1. hafnium digermanide (Pmmn, No. 59): r2SCAN unit cell volume (12 atoms) 217.0 Å³
2. CoPdGe2 (Pmn21, No. 31): PET-MAD-S 1.6 (machine-learned potential) unit cell volume 116.2 Å³, number of formula units Z 2
3. TaNb2Cr2N5 (Imm2, No. 44): PET-OMat-S (machine-learned potential) unit cell volume 202.9 Å³, number of formula units Z 2
4. ordered GeS0.5Te0.5 (Cm, No. 8): SevenNet-0 (machine-learned potential) unit cell volume 418.1 Å³, number of atoms in the cell 16
5. UPdSb2 (P4/nmm): PBEsol (remark: not the ground state) unit cell volume 174.7 Å³, number of atoms in the cell 8
6. Ti2PtNiSi2 (Pmn21): PET-OMat-S (machine-learned potential) unit cell volume 169.7 Å³, number of atoms in the cell 12
7. TmHI2 (P63/mmc, No. 194): rev-vdW-DF2 unit cell volume 203.8 Å³, number of atoms in the cell 8
8. Hf2ZnB2 (Cmmm, No. 65): r2SCAN unit cell volume (Z = 2) 130.0 Å³
9. TlSn2IrS6 (P63/mcm, No. 193): PBE unit cell volume 569.2 Å³, number of atoms in the cell 20
10. HfO(NO3)2 (P21): r2SCAN+rVV10 unit cell volume 271.8 Å³, number of formula units Z 2, volume per atom 13.59 Å³
11. YbLu2O4 (Fd-3m): r2SCANh unit cell volume 837.2 Å³, number of formula units Z 8
12. VNO2F6 (Cmmm): r2SCAN+D3(BJ)-ATM unit cell volume (Z = 2) 247.2 Å³, volume per atom 12.36 Å³